At the HSE06+SOC level, Ba2ScTaS6 [P21/c, monoclinic] shows a σ/τ in the direction of maximum conductivity at zero doping and T = 900 K of 0.0021 ×10¹⁸ per Ω m s, a σ/τ (no doping, second principal direction, T = 900 K) of 0.0018 ×10¹⁸ per Ω m s and a σ_3/τ (undoped, 900 K) of 0.0017 ×10¹⁸ per Ω m s. At the r²SCAN+SOC level, AuGeAs [C2, monoclinic] (remark: The undoped crystal's own electrons and holes change the coefficient by 10 μV/K or more up to 10¹⁹ per cm³ at 600 K and up to 10²⁰ at 900 K, and the second set's often at heavier doping and lower temperature too. Those values hang on the gap, and on giving electrons and holes the same relaxation time. r2SCAN usually makes a gap too narrow. HSE06 gives these bands a gap of 0.46 eV) shows a σ_3/τ (undoped, 300 K) of 0.0030 ×10¹⁸ per Ω m s, a σ_3/τ (undoped, 600 K) of 0.15 ×10¹⁸ per Ω m s and a σ_3/τ (undoped, 900 K) of 0.85 ×10¹⁸ per Ω m s. According to HSE06+SOC, MgHfPt2Sb2 [I-42d, tetragonal] has a σ_a/τ (undoped, 300 K) of 0.062 ×10¹⁸ per Ω m s, a σ_a/τ (undoped, 600 K) of 0.39 ×10¹⁸ per Ω m s, a σ_a/τ (undoped, 900 K) of 1.1 ×10¹⁸ per Ω m s, a σ_cc/τ at zero doping and T = 300 K of 0.18 ×10¹⁸ per Ω m s, a σ_cc/τ at zero doping and T = 600 K of 0.80 ×10¹⁸ per Ω m s and a σ_cc/τ at zero doping and T = 900 K of 1.7 ×10¹⁸ per Ω m s. At the HSE06+SOC level, CaCd2Sb2 [P-3m1, trigonal] shows a σ_a/τ (undoped, 300 K) of 2.9e-05 ×10¹⁸ per Ω m s, a σ_a/τ (undoped, 600 K) of 0.023 ×10¹⁸ per Ω m s, a σ_a/τ (undoped, 900 K) of 0.30 ×10¹⁸ per Ω m s, a σ_cc/τ at zero doping and T = 300 K of 7.5e-06 ×10¹⁸ per Ω m s, a σ_cc/τ at zero doping and T = 600 K of 0.0094 ×10¹⁸ per Ω m s and a σ_cc/τ at zero doping and T = 900 K of 0.14 ×10¹⁸ per Ω m s. At the r²SCAN+SOC level, Cu2HgSiSeS3 [Cm, monoclinic] (remark: The undoped crystal's own electrons and holes change the coefficient by 10 μV/K or more up to 10¹⁸ per cm³ at 600 K and up to 10¹⁹ at 900 K, and the second set's often at heavier doping and lower temperature too. Those values, of which some even have their sign reversed, hang on the gap, and on giving electrons and holes the same relaxation time. r2SCAN usually makes a gap too narrow. HSE06 gives these bands a gap of 1.39 eV) shows a σ_3/τ (undoped, 300 K) of 1.7e-05 ×10¹⁸ per Ω m s, a σ_3/τ (undoped, 600 K) of 0.017 ×10¹⁸ per Ω m s and a σ_3/τ (undoped, 900 K) of 0.20 ×10¹⁸ per Ω m s. At the r²SCAN+SOC level, ordered Ba0.5Sr1.5Si [Pmc21, orthorhombic] (remark: The undoped crystal's own electrons and holes change the coefficient by 10 μV/K or more up to 10¹⁹ per cm³ at 600 K and up to 10²⁰ at 900 K, and the second set's often at heavier doping and lower temperature too. Those values, of which some even have their sign reversed, hang on the gap, and on giving electrons and holes the same relaxation time. r2SCAN usually makes a gap too narrow. HSE06 gives these bands a gap of 0.56 eV) shows an intrinsic electrical conductivity divided by the relaxation time at 300 K of 0.0017 ×10¹⁸ per Ω m s, an intrinsic electrical conductivity divided by the relaxation time at 600 K of 0.13 ×10¹⁸ per Ω m s and an intrinsic electrical conductivity divided by the relaxation time at 900 K of 0.70 ×10¹⁸ per Ω m s. At the HSE06+SOC level, CaMgSi [Pnma, orthorhombic] shows a σ_a/τ (undoped, 300 K) of 0.010 ×10¹⁸ per Ω m s, a σ_a/τ (undoped, 600 K) of 0.40 ×10¹⁸ per Ω m s, a σ_a/τ (undoped, 900 K) of 1.6 ×10¹⁸ per Ω m s and an undoped electrical conductivity over relaxation time along the b axis at 900 K of 1.7 ×10¹⁸ per Ω m s. According to r²SCAN+SOC, ZrAs2 [Pnma, orthorhombic] (remark: The undoped crystal's own electrons and holes change the coefficient by 10 μV/K or more up to 10²⁰ per cm³ at 300 K, up to 10²¹ at 600 K and up to 10²¹ at 900 K, and the second set's often at heavier doping and lower temperature too. Those values, of which some even have their sign reversed, hang on the overlap, and on giving electrons and holes the same relaxation time. r2SCAN can close a real gap. HSE06 gives these bands no gap) has an intrinsic electrical conductivity divided by the relaxation time at 300 K of 64 ×10¹⁸ per Ω m s, an intrinsic electrical conductivity divided by the relaxation time at 600 K of 67 ×10¹⁸ per Ω m s and an intrinsic electrical conductivity divided by the relaxation time at 900 K of 73 ×10¹⁸ per Ω m s. According to r²SCAN+SOC, Cu4Al [P213, cubic] (remark: The undoped crystal's own electrons and holes change the coefficient by 10 μV/K or more up to 10²¹ per cm³ at 300 K, up to 10²¹ at 600 K and up to 10²¹ at 900 K, and the second set's often at heavier doping and lower temperature too. Those values hang on the overlap, and on giving electrons and holes the same relaxation time. r2SCAN can close a real gap. HSE06 gives these bands no gap) has an intrinsic electrical conductivity divided by the relaxation time at 300 K of 310 ×10¹⁸ per Ω m s, an intrinsic electrical conductivity divided by the relaxation time at 600 K of 310 ×10¹⁸ per Ω m s and an intrinsic electrical conductivity divided by the relaxation time at 900 K of 320 ×10¹⁸ per Ω m s. According to HSE06+SOC, cubic Mg2Si has an intrinsic electrical conductivity divided by the relaxation time at 300 K of 9e-05 ×10¹⁸ per Ω m s, an intrinsic electrical conductivity divided by the relaxation time at 600 K of 0.056 ×10¹⁸ per Ω m s and an intrinsic electrical conductivity divided by the relaxation time at 900 K of 0.63 ×10¹⁸ per Ω m s. According to r²SCAN+SOC, BiIn3S4 [Cc, monoclinic] (remark: The undoped crystal's own electrons and holes change the coefficient by 10 μV/K or more up to 10¹⁸ per cm³ at 600 K and up to 10¹⁹ at 900 K, and the second set's often at heavier doping and lower temperature too. Those values, of which some even have their sign reversed, hang on the gap, and on giving electrons and holes the same relaxation time. r2SCAN usually makes a gap too narrow. HSE06 gives these bands a gap of 1.05 eV) has an intrinsic electrical conductivity divided by the relaxation time at 600 K of 0.0027 ×10¹⁸ per Ω m s and an intrinsic electrical conductivity divided by the relaxation time at 900 K of 0.063 ×10¹⁸ per Ω m s. At the r²SCAN+SOC level, SrMgBiF [P4/nmm, tetragonal] (remark: The undoped crystal's own electrons and holes change the coefficient by 10 μV/K or more up to 10¹⁸ per cm³ at 900 K, and the second set's often at heavier doping and lower temperature too. Those values hang on the gap, and on giving electrons and holes the same relaxation time. r2SCAN usually makes a gap too narrow. HSE06 gives these bands a gap of 0.78 eV) shows an intrinsic electrical conductivity divided by the relaxation time at 600 K of 0.0033 ×10¹⁸ per Ω m s and an intrinsic electrical conductivity divided by the relaxation time at 900 K of 0.069 ×10¹⁸ per Ω m s.